r²SCAN gives hexagonal RbCdCO3F (P-6c2) a conduction-band effective mass parallel to the ab plane of 0.54 m_e and a conduction-band effective mass along c of 0.64 m_e.

r2SCAN+rVV10 gives orthorhombic GdSrLiTe3 (Cmcm) an a-axis electron effective mass of 0.33 m_e, an electron effective mass along [010] of 0.61 m_e and a conduction-band effective mass along c of 0.92 m_e.

r2SCAN+rVV10 gives triclinic CH5SeSBr3 (P1) an a-axis electron effective mass of 0.071 m_e, an electron effective mass along [010] of 9.0 m_e and an electron effective mass perpendicular to the ab plane of 15 m_e.

r2SCAN+U predicts that rhombohedral MnBaNa2F6 (R3) has a conduction-band effective mass parallel to the ab plane of 0.58 m_e and a conduction-band effective mass along c of 0.52 m_e.

r²SCAN gives orthorhombic LiCs3P2O7 (C222_1) a conduction-band effective mass along c of 0.45 m_e, an a-axis electron effective mass of 0.45 m_e and an electron effective mass along [010] of 0.51 m_e.

r2SCAN+rVV10 predicts that monoclinic Sc2LaRb3Se6 (C2/m) has an electron effective mass along [010] of 0.66 m_e, an effective electron mass at 4° to the a* axis of 0.72 m_e and an electron effective mass along a direction 4° from [001] of 1.0 m_e.

r²SCAN predicts that tetragonal EuLi2GeO4 (I-42m) has a conduction-band effective mass parallel to the ab plane of 0.62 m_e and a conduction-band effective mass along c of 0.63 m_e.

r2SCAN+rVV10 predicts that orthorhombic Mg3Sb2 (Fdd2) has a conduction-band effective mass along c of 0.36 m_e, an electron effective mass along [010] of 0.38 m_e and an a-axis electron effective mass of 0.61 m_e.

r2SCAN+rVV10 gives rhombohedral TlNa2AsBr6 (R3) a conduction-band effective mass parallel to the ab plane of 1.4 m_e and a conduction-band effective mass along c of 1.2 m_e.

r²SCAN predicts that monoclinic CaTl2K3O6 (C2/m) has an electron effective mass along [010] of 0.55 m_e, an electron effective mass along an axis tilted 5 degrees from [101] of 2.6 m_e and a m_e* along [10−1] of 24 m_e.

r2SCAN+U predicts that monoclinic CaV3P4O14 (P2_1/c) has an electron effective mass along [010] of 0.57 m_e and an electron mass transverse to that direction of 0.56 m_e.

r2SCAN+rVV10 predicts that orthorhombic ScCe3O4Br4 (Amm2) has an electron effective mass along [010] of 5.9 m_e, an a-axis electron effective mass of 6.2 m_e and a conduction-band effective mass along c of 26 m_e.

r2SCAN+U predicts that monoclinic Co5Ba5O13F (Cc) has an electron effective mass along [010] of 4.1 m_e and an a-axis electron effective mass of 5.9 m_e.

r²SCAN predicts that orthorhombic BeZnS2 (Pna2_1) has an electron effective mass along [010] of 0.36 m_e, a conduction-band effective mass along c of 0.40 m_e and an a-axis electron effective mass of 1.8 m_e.

r2SCAN+U gives trigonal AmCrTeO6 (P-31c) a conduction-band effective mass parallel to the ab plane of 30 m_e and a conduction-band effective mass along c of 12 m_e.

r2SCAN+U+rVV10 predicts that trigonal VTlAsI6 (P312) has a conduction-band effective mass parallel to the ab plane of 0.93 m_e and a conduction-band effective mass along c of 0.58 m_e.